Simulation summary

crystal	space group	method	result
V2ZnO2F8	P-1	r2SCAN+rVV10	distance between the nearest vanadium and oxygen atoms 1.55 Å; distance between the nearest vanadium and fluorine atoms 1.80 Å; distance between the nearest zinc and fluorine atoms 2.00 Å
ordered Mg0.5Zn0.5Ir	C2/m	r2SCAN	distance between the nearest iridium and zinc atoms 2.62 Å; distance between the nearest magnesium and iridium atoms 2.68 Å